- Cu3GaAl2Se6 in C2, Se vacancy, site 4c at 0.08 0.12 0.17: r2SCAN with HSE06 band edges E$_{ZPL}$ (hole capture, initial charge -1) 1.37 eV, structural relaxation energy after a defect of charge -1 captures a hole 0.16 eV, average phonon energy for hole capture in charge state -1 23 meV, Huang–Rhys factor (lower bound) for hole capture in the -1 charge state 7.0, classical hole capture barrier from the configuration coordinate diagram (initial charge -1) 2.26 eV, photoluminescence peak energy for radiative recombination of a valence-band hole with the defect in charge state -1 1.21 eV
- Ni$_7$Zn in Fm$\bar{3}$m, No. 225: OFR2 formation energy from the elements -0.06 eV per atom
- HgZrF$_6$ in P$\bar{3}$1c, No. 163: r2SCAN average volume per atom 16.2 Å³/atom
- zinc-blende gallium monoarsenide, interstitial La diffusion, q=+3: RPA+ on HSE06's orbitals barrier to long-range migration in 3D 1.29 eV
- Ni$_7$Cu$_6$AlGe$_2$ (001) in Pmmm, No. 47: r2SCAN r2SCAN E$_{ads}$(H$_2$O, molecular) -0.50 eV
- MgTa$_2$S$_4$ in Imm2, No. 44, at 600 K: r2SCAN median group velocity v$_g$ of the heat carriers in the most thermally resistive direction 3.2 km s⁻¹, median lifetime of heat-carrying phonons along the direction of lowest thermal conductivity 14 ps
- ZrTiCrC in P-6m2: SevenNet-l3i5 (machine-learned potential) (remark: doubtful: it relaxed to a cell whose proportions differ from the given one's by over 8%) bulk elastic modulus 155 GPa
- Na3CoF6 in P21/c: HSE06 calculated min. direct gap 5.43 eV
- tetragonal PrCu2Si2 in I4/mmm: r2SCAN square root of the c-axis mean-square displacement (MSD) of Pr at 298 K 0.074 Å, root-mean-square displacement of praseodymium perpendicular to the c axis at 298 K 0.063 Å, square root of the c-axis mean-square displacement (MSD) of Cu at 298 K 0.077 Å, root-mean-square displacement of copper perpendicular to the c axis at 298 K 0.090 Å, square root of the c-axis mean-square displacement (MSD) of Si at 298 K 0.074 Å, root-mean-square displacement of silicon perpendicular to the c axis at 298 K 0.074 Å
- Fd-3m MgCu2(100) on I4/mmm Ca4As2O(001): r2SCAN+rVV10 (remark: this method failed a lab check: work of separation) work of separation per unit area 1.19 J/m^2
- Pd$_2$Al (001) in Pnma, No. 62, top layer Pd, then Al: r2SCAN surface energy 1.79 J/m^2
- kappa-phase Zr$_9$Mo$_4$O$_3$, at 300 K: r2SCAN frequency ω at which the normalized cumulative κ$_L$ of 100 nm grains reaches 50% 81 cm-1, frequency ω at which the normalized cumulative κ$_L$ of 100 nm grains reaches 90% 151 cm-1
- La5As4Se in Immm: r2SCAN+rVV10 La 5d partial density of states at the Fermi level per eV per La atom 0.35, La 4f partial density of states at the Fermi level per eV per La atom 0.045, As 4s partial density of states at the Fermi level per eV per As atom 0.001, As 4p partial density of states at the Fermi level per eV per As atom 0.059, Se 4p partial density of states at the Fermi level per eV per Se atom 0.030
- Ag$_2$Al$_2$STe$_3$ in P1, No. 1, P1 order with 50% unlike pairs: r2SCAN ΔE relative to the C2 configuration 0.000 meV per atom
- UHCl2 in P63/mmc: r2SCAN+rVV10 shifted to the HSE06 gap real part of the refractive index at 589 nm with the electric field perpendicular to c 2.25, refractive index n in the crystallographic c direction at λ = 589 nm 1.95
- BaZnGa$_2$Ge in Imm2, No. 44: r2SCAN Ba 5d partial density of states at the Fermi level per eV per Ba atom 0.16, Zn 3d partial density of states at the Fermi level per eV per Zn atom 0.007, Ga 4s partial density of states at the Fermi level per eV per Ga atom 0.038, Ga 4p partial density of states at the Fermi level per eV per Ga atom 0.20, Ge 4s partial density of states at the Fermi level per eV per Ge atom 0.022, Ge 4p partial density of states at the Fermi level per eV per Ge atom 0.20